Calculated properties

According to r²SCAN, a (010)-oriented surface of Gd-Ir compound Gd₃Ir [Pnma] (terminated by Gd over GdIr) has a local moment on the gadolinium atoms nearest the surface of 7.27 μB. According to r²SCAN+U, a (110)-oriented surface of Na₅MnO₄ (sodium manganese oxide) [Pmn2₁] (terminated by Na over Na and O) has a local moment on the manganese atoms nearest the surface of 3.16 μB. At the r²SCAN+rVV10 level, a (0001)-oriented surface of RbGdS₂ (rubidium gadolinium sulfide) [R-3m] (terminated by a half layer of Rb over S) shows a local moment on the gadolinium atoms nearest the surface of 6.96 μB. At the r²SCAN+rVV10 level, the (001) surface of USbTe [P4/nmm] (ending in Te over U) shows a local moment on the uranium atoms nearest the surface of 2.64 μB. According to r²SCAN, the (001) surface of CaRuO4 [Pbcn] (ending in O over O) has a local moment on the ruthenium atoms nearest the surface of 0.78 μB. At the r²SCAN level, the (001) surface of SrMnCuGe2 [I-4m2] (ending in half a plane of Sr over Ge) shows a local moment on the manganese atoms nearest the surface of 3.63 μB. According to r²SCAN, the (101) surface of L10 MnIr [P4/mmm] (ending in MnIr over MnIr) has a local moment on the manganese atoms nearest the surface of 3.88 μB. According to r²SCAN+U, a (100)-oriented surface of Tutton salt Rb₂Ni(SeO₄)₂·6H₂O (terminated by O over O and RbH₃) has a local moment on the nickel atoms nearest the surface of 1.73 μB. According to r²SCAN, a (10-10)-oriented surface of Ce-Ga compound CeGa₂ [P6/mmm] (terminated by a half layer of Ce over Ga) has a local moment on the cerium atoms nearest the surface of 0.99 μB. At the r²SCAN+rVV10 level, the (20-1) surface of V5Te8 [C2/m] (ending in half a plane of V over Te) shows a local moment on the vanadium atoms nearest the surface of 2.33 μB. At the r²SCAN+rVV10 level, a (100)-oriented surface of Ba₂MnS₃ (barium manganese sulfide) [Pnma] (terminated by Ba over S (out of MnS), Ba, S, Mn (out of MnS) and S) shows a local moment on the manganese atoms nearest the surface of 4.06 μB. At the r²SCAN+U level, a (10-12)-oriented surface of Ca₂VO₃ (calcium vanadium oxide) [P-3m1] (terminated by Ca₂VO₃ over Ca₂VO₃) shows a local moment on the vanadium atoms nearest the surface of 2.17 μB. According to r²SCAN+U, a (111)-oriented surface of Sr₂MnTiO₆ (strontium manganese titanium oxide) [Fm-3m] (terminated by a half layer of Mn over SrO₃) has a local moment on the manganese atoms nearest the surface of 2.22 μB. At the r²SCAN level, a (11-20)-oriented surface of Mn-Co compound Mn₄Co₃ [R-3] (terminated by a half layer of Mn over MnCo) shows a local moment on the manganese atoms nearest the surface of 4.06 μB and a local moment on the cobalt atoms nearest the surface of 1.79 μB. At the r²SCAN+U level, a (100)-oriented surface of Cu₂Mn₃O₈ (copper manganese oxide) [C2/m] (terminated by Cu over 2 O) shows a local moment on the copper atoms nearest the surface of 0.57 μB and a local moment on the manganese atoms nearest the surface of 2.59 μB. At the r²SCAN level, a (110)-oriented surface of Zr-Mn-Al compound ZrMn₄Al₈ [I4/mmm] (terminated by a half layer of Mn over 2 Al) shows a local moment on the manganese atoms nearest the surface of 3.82 μB and a local moment on the zirconium atoms nearest the surface of 0.25 μB. According to r²SCAN+rVV10, a (11-1)-oriented surface of C₁₀H₈CoN₂S₂ [C2/c] (terminated by H (out of CoH) over C, N, H (out of CH), C, a half layer of C, H, C (out of CH), C, C₄H₄S₂, CN, H, Co (out of CoH) and CoH) has a local moment on the cobalt atoms nearest the surface of 2.20 μB. At the r²SCAN+U+rVV10 level, a (101)-oriented surface of Cs₃CoBr₅ (cesium cobalt bromide) [I4/mcm] (terminated by a half layer of Br over Br and Cs) shows a local moment on the cobalt atoms nearest the surface of 2.59 μB. At the r²SCAN+rVV10 level, a (001)-oriented surface of C₅H₁₀CuO₆ [P2₁] (terminated by O over 2 H) shows a local moment on the copper atoms nearest the surface of 0.69 μB. At the r²SCAN level, a (001)-oriented surface of BiMnO₃ (bismuth manganite) [C2/c] (terminated by a half layer of Mn over O) shows a local moment on the manganese atoms nearest the surface of 3.53 μB. According to r²SCAN, a (111)-oriented surface of Ru₂FeSi (ruthenium iron silicide) [Fm-3m] (terminated by a half layer of Si over Ru) has a local moment on the ruthenium atoms nearest the surface of 0.54 μB and a local moment on the iron atoms nearest the surface of 3.12 μB. At the r²SCAN+U level, the (101) surface of Mg4NiO5 [C2/m] (ending in Mg4NiO5 over Mg4NiO5) shows a local moment on the nickel atoms nearest the surface of 1.68 μB. At the r²SCAN+rVV10 level, a (10-10)-oriented surface of hexagonal manganese telluride (terminated by Te over 2 Mn) shows a local moment on the manganese atoms nearest the surface of 4.32 μB. At the r²SCAN level, the (10-10) surface of La3CoInS7 [P63] (ending in half a plane of Co over S) shows a local moment on the cobalt atoms nearest the surface of 2.17 μB.